First-principles data

formula & space group & case & method & result \\
\hline
BiMnO(PO$_{4}$) & #14 & - & r2SCAN+U & calculated band gap 3.24 eV \\
C$_{10}$H$_{8}$CoN$_{6}$O$_{4}$S$_{2}$ & #2 & - & r2SCAN+rVV10 & highest phonon frequency 3229 cm-1; highest longitudinal phonon frequency at gamma 3228 cm-1; mean phonon frequency 930 cm-1; Debye temperature of the mean phonon frequency 1783 K; widest phonon gap 1039 cm-1; zero point energy 172.9 meV/atom \\
Fr3PtH5 & P4/mbm & - & r2SCAN+rVV10 & electron effective mass 0.75 electron masses \\
YAP (YAlO$_{3}$) & - & Si-for-Al substitution, at the chemical potential limit most favorable to the defect & r2SCAN with HSE06 band edges & formation energy with Fermi level at valence band top (charge +1) -3.03 eV; formation energy with Fermi level at valence band top (charge -1) 10.57 eV; formation energy with Fermi level at valence band top (charge -2) 17.12 eV; formation energy with Fermi level at valence band top (charge -3) 23.27 eV \\
HfZr$_{2}$Rh$_{3}$ & #71 & ε$_{biax}$ = -1.5% in the (001) plane, all other strains zero & r2SCAN & density of states within about 0.2 eV of the Fermi level 0.377 states/eV per atom; energy relative to the unstrained cell 11.40 meV/atom; mean in-plane stress, positive in tension -6.835 GPa \\
Cu$_{2}$MnSiSe$_{4}$ & #121 & -0.8% biaxial strain parallel to (001) & SevenNet-0 (machine-learned potential) & energy relative to the unstrained cell 0.507 meV/atom; mean in-plane stress, positive in tension -0.456 GPa \\
ordered Hf$_{0.5}$Zr$_{0.5}$Mn$_{2}$ & #186 & - & r2SCAN & quadrupole coupling size (Zr) 7.97 MHz; highest NQR line (Zr) 2.37 MHz \\
CaTiIr & #129 & - & r2SCAN & volume 22.1 Å³ per atom \\